{"compound": "BaAl2TiO6", "space_group": "R-3", "method": "PET-OMat-S (machine-learned potential)", "cell volume V (hexagonal axes) [Å³]": 416.9, "number of atoms in the cell": 30}
{"compound": "ZrIr3B2", "space_group": "P6/mmm", "method": "DFT-r2SCAN", "cell volume V (6 atoms) [Å³]": 77.46}
{"compound": "Mn3FeAs4", "space_group": "P-3m1", "method": "DFT-r2SCAN", "cell volume V [Å³]": 136.1, "number of formula units Z": 1}
{"compound": "ZrTa6B4C5", "space_group": "P-6m2", "method": "DFT-r2SCAN", "cell volume V (16 atoms) [Å³]": 169.9}
{"compound": "YTaGe", "space_group": "P4/nmm", "method": "r²SCAN+SOC", "cell volume V [Å³]": 126.4, "number of atoms in the cell": 6, "volume per atom [Å³]": 21.07}
{"compound": "LaCuPCl", "space_group": "R-3m", "method": "r²SCAN+rVV10", "cell volume V (hexagonal axes) [Å³]": 544.8, "number of atoms in the cell": 24}
{"compound": "Ge2Si2C", "space_group": "Imm2", "method": "DFT-PBEsol", "cell volume V [Å³]": 336.8, "number of formula units Z": 4, "volume per atom [Å³]": 16.84}
{"compound": "defect chalcopyrite mercury thiogallate", "space_group": "I-4", "method": "DFT (LDA)", "cell volume V [Å³]": 299.0, "number of formula units Z": 2}
{"compound": "Ti5Mo", "space_group": "P-3m1", "method": "DFT-r2SCAN", "cell volume V [Å³]": 99.52, "number of atoms in the cell": 6, "volume per atom [Å³]": 16.59}
{"compound": "Fe4Ir", "space_group": "I4/m", "method": "DFT-r2SCAN", "cell volume V [Å³]": 124.5, "number of formula units Z": 2, "volume per atom [Å³]": 12.45}
{"compound": "Hf4TaVNb2N8", "space_group": "Fmm2", "method": "DFT-r2SCAN", "cell volume V [Å³]": 697.9, "number of formula units Z": 4, "volume per atom [Å³]": 10.90}
{"compound": "ZrZn2Sn", "space_group": "P4/mmm", "method": "DFT-r2SCAN", "cell volume V [Å³]": 72.52, "number of atoms in the cell": 4}
{"compound": "CsBaPtAu", "space_group": "F-43m", "method": "DFT-r2SCAN", "cell volume V [Å³]": 505.6, "number of atoms in the cell": 16, "volume per atom [Å³]": 31.60}
{"compound": "CdNbAu2", "space_group": "P4/mmm", "method": "BEEF-vdW", "cell volume V [Å³]": 75.80, "number of atoms in the cell": 4, "volume per atom [Å³]": 18.95}
{"compound": "B1 calcium polonide", "method": "PBEsol+SOC", "cell volume V [Å³]": 270.7, "number of atoms in the cell": 8}
{"compound": "Zr2PtSe3STe2", "space_group": "Cm", "method": "BEEF-vdW", "cell volume V [Å³]": 497.5, "number of atoms in the cell": 18, "volume per atom [Å³]": 27.64}
{"compound": "SrIr2Si2", "space_group": "P4/nmm", "method": "DFT-PBEsol", "cell volume V [Å³]": 173.1, "number of atoms in the cell": 10}
{"compound": "LaPdBi2", "space_group": "P4/nmm", "method": "r²SCAN+rVV10", "cell volume V (Z = 2) [Å³]": 216.6}
{"compound": "ordered InSb0.25As0.25P0.5", "space_group": "P-42m", "method": "DFT (LDA)", "cell volume V (8 atoms) [Å³]": 221.4}
{"compound": "zinc-blende InP", "space_group": "F-43m", "method": "DFT-PBEsol", "cell volume V [Å³]": 202.5, "number of atoms in the cell": 8}
{"compound": "LuCoMnO4", "space_group": "R3m", "method": "PET-OMat-S (machine-learned potential)", "cell volume V (hexagonal axes) [Å³]": 259.8, "number of formula units Z": 3}
{"compound": "Sr5Au2O8", "space_group": "I4/mmm", "method": "DFT-r2SCAN", "cell volume V [Å³]": 451.2, "number of atoms in the cell": 30}
{"compound": "Sc2Cr2GeO11", "space_group": "R-3", "method": "r²SCAN+rVV10", "cell volume V (hexagonal axes, 96 atoms) [Å³]": 1475}
{"compound": "3C-gallium phosphide", "method": "LAK", "cell volume V [Å³]": 168.1, "number of formula units Z": 4}
{"compound": "tin ditelluride", "space_group": "P-3m1", "method": "rVV10", "cell volume V (Z = 1) [Å³]": 98.60, "volume per atom [Å³]": 32.87}
{"compound": "Pt4AlTlP3I3", "space_group": "P3m1", "method": "DFT-PBEsol", "cell volume V [Å³]": 257.3, "number of formula units Z": 1}
{"compound": "LaPo", "space_group": "Fm-3m", "method": "DFT-PBEsol", "cell volume V [Å³]": 280.0, "number of atoms in the cell": 8}
{"compound": "Y3Cu6Sn5", "space_group": "Immm", "method": "DFT-r2SCAN", "cell volume V [Å³]": 539.8, "number of atoms in the cell": 28}
{"compound": "zinc germanium phosphide", "space_group": "Pna2_1", "method": "MACE-MPA-0 (machine-learned potential)", "cell volume V (16 atoms) [Å³]": 330.5}
{"compound": "ordered CsAuBr2.5Cl0.5", "space_group": "Fmm2", "method": "PET-MAD-S 1.6 (machine-learned potential)", "cell volume V [Å³]": 1363, "number of atoms in the cell": 40}
{"compound": "CsBaBr3", "space_group": "Pnma", "method": "DFT-r2SCAN", "cell volume V [Å³]": 836.0, "number of formula units Z": 4, "volume per atom [Å³]": 41.80}
{"compound": "Cu3CrS3", "space_group": "R-3", "method": "r²SCAN+rVV10", "cell volume V (hexagonal axes, Z = 6) [Å³]": 638.8}